DFT results

Formula & Space group & System & Method & Remark & Result \\
\hline
MnVTe$_4$ & P2/m & - & r²SCAN+rVV10 & metallic, and in good metals electrons carry most of the heat & K/μ 2.18; speed of sound (longitudinal) 2.89 km/s; transverse sound velocity 1.54 km/s; mean sound velocity v$_m$ 1.72 km/s; Debye temperature T$_D$ 171 K; minimum lattice thermal conductivity 0.37 W/(m K) \\
Tl$_3$YU$_2$Se$_6$ & C2/m & - & r²SCAN+rVV10 & - & effective electron mass in the b direction 0.63 m_0; electron m* at 2° relative to the a axis 0.74 m_0; effective electron mass at 2° to the ab-plane normal 4.1 m_0 \\
La$_2$MgIr$_4$Ge$_3$ & P$\bar{4}$m2 & - & DFT-r2SCAN & - & Ge 4s orbital occupancy per atom 1.4; E$_F$-referenced center of mass of the occupied Ge 4s partial DOS -9.50 eV; Ge 4p orbital occupancy per atom 2.9; E$_F$-referenced center of mass of the occupied Ge 4p partial DOS -3.97 eV \\
orthorhombic molybdenum digermanide & - & - & DFT-PBEsol & - & mean surface energy of the equilibrium morphology 1.92 J/m^2; Wulff area fraction of the main facet family 26 %; particle flatness (Wulff model) 1.08; Wulff shape elongation 1.06; Wulff crystal sphericity 0.96; 5 nm particle formation energy -0.015 eV atom⁻¹ \\
Cd$_2$SnGeP$_4$ & I$\bar{4}$ & p-type carriers & HSE06 with spin–orbit coupling & - & highest power factor normalised by the relaxation time at 300 K with a Seebeck coefficient of magnitude no less than 100 microvolts per K 11 ×10¹⁰ W/(m K² s) \\
NaAgF$_2$ & P2$_1$/m & - & r²SCAN+D3(BJ) & - & V/N 13.1 A^3/atom \\
AuAlS2 & Ibam & - & rev-vdW-DF2 & - & harmonic mean of the directional hole effective masses 0.288 m_0; G$_{Hill}$ 17.05 GPa; VRH Young's modulus 42.91 GPa; ΔE (vs. R$\bar{3}$m phase) 43.54 meV/atom; ν$_{VRH}$ 0.258 \\
Y$_3$CoIn$_3$Si$_2$ & P$\bar{6}$2m & - & DFT-r2SCAN & - & Y 4d contribution to N(E$_F$) in states per eV per Y atom 0.37; Co 3d contribution to N(E$_F$) in states per eV per Co atom 0.30; In 5s contribution to N(E$_F$) in states per eV per In atom 0.011; In 5p contribution to N(E$_F$) in states per eV per In atom 0.099; Si 3p contribution to N(E$_F$) in states per eV per Si atom 0.070 \\
Lu(OH)2Cl & Pnma & - & r²SCAN+rVV10 & - & in-plane electron effective mass 0.98 m_0; electron effective mass for density of states calculations 1.0 m_0; effective conduction band density of states (300 K) 2.5e+19 cm^-3; spacing of the two lowest CBs 0.25 eV; hole effective mass 1.7 m_0; in-plane effective mass of holes 1.4 m_0 \\
VMoIrPt & Pmmm & - & DFT-r2SCAN & - & vanadium electric field gradient (V$_{zz}$) 2.36 ×10²¹ V/m²; electric field gradient asymmetry η at the vanadium nucleus 0.41; abs(C$_Q$) for V 2.96 MHz; highest zero-field quadrupole resonance frequency of the V nuclei 0.624 MHz; electric field gradient asymmetry η at the molybdenum nucleus 0.87 \\
Ti$_2$Si & Pnma & - & DFT-r2SCAN & - & silicon electric field gradient (V$_{zz}$) 3.05 ×10²¹ V/m²; electric field gradient asymmetry η at the silicon nucleus 0.37 \\
CoCu$_2$Al$_3$ & P$\bar{3}$m1 & - & PBEsol+DMFT & - & maximum long-time d-shell magnetic moment in the paramagnetic phase 0.114 Bohr magnetons; largest instantaneous d-electron local moment 1.298 Bohr magnetons; quasi-particle mass in units of the bare band mass 1.181 \\
LiGaGe & P6$_3$mc & - & DFT-r2SCAN & - & single-crystal elastic constant C11 135 GPa; single-crystal elastic constant C12 44.5 GPa; single-crystal elastic constant C13 15.2 GPa; single-crystal elastic constant C33 131 GPa; single-crystal elastic constant C44 44.3 GPa \\
PdV$_2$O$_6$ & C2/c & p-type carriers & r²SCAN with spin–orbit coupling & The undoped crystal's own electrons and holes change the coefficient by 10 μV/K or more up to 10¹⁸ per cm³ at 600 K and up to 10¹⁹ at 900 K, and the second set's often at heavier doping and lower temperature too. Those values hang on the gap, and on giving electrons and holes the same relaxation time. r2SCAN usually makes a gap too narrow. HSE06 gives these bands a gap of 1.99 eV & Seebeck coefficient (1e+18 cm⁻³ doping, 300 K) 602 μV/K; Seebeck coefficient (1e+19 cm⁻³ doping, 300 K) 404 μV/K; Seebeck coefficient (1e+20 cm⁻³ doping, 300 K) 214 μV/K; Seebeck coefficient (1e+21 cm⁻³ doping, 300 K) 73 μV/K \\
Si$_{0.69}$Al$_{0.31}$O$_{1.208}$N$_{0.425}$ glass & - & - & DFT-r2SCAN & a learned potential made the glass & formation energy -2.413 eV atom⁻¹ \\
Li$_2$AgSbS$_4$ & I$\bar{4}$2m & - & DD-RSH-CAM & - & calculated E$_{gap}$ 3.16 eV \\
Sr$_2$PdZn$_4$Ga$_3$ & P$\bar{4}$m2 & - & DFT-r2SCAN & - & wavelength at the reflectance minimum 610 nm; reflectance at the dip minimum 60 % \\
YSc(BO$_3$)$_2$ & R$\bar{3}$ & - & DFT-r2SCAN & - & electron effective mass 2.00 m_0 \\
Rb4CePm3S8 & R-3m & - & r²SCAN+rVV10 & - & S 3p orbital occupancy per atom 4.9; DOS-weighted average of E − E$_{VBM}$ over occupied S 3p states -3.11 eV \\
ZrTiGe & P$\bar{6}$2m & - & DFT-r2SCAN & - & V/N 18.1 A^3/atom \\
Au2ZnGeS4 & I-42m & - & DFT-PBEsol & - & min. optical phonon freq. at Γ (imag. as negative) -40.02 cm⁻¹ \\
Gd(CO$_3$)F & P$\bar{6}$2m & - & DFT-HSE06 & - & calculated lowest direct bandgap 6.88 eV \\
MnTeO3 & Pnma & - & r²SCAN with spin–orbit coupling & - & magnetocrystalline anisotropy energy per unit volume 0.15 MJ/m³; E$_{MCA}$ 0.060 meV per magnetic atom \\
K$_2$MgPuS$_4$ & P2/m & - & DFT-HSE06 & - & calculated E$_{gap}$ 1.66 eV \\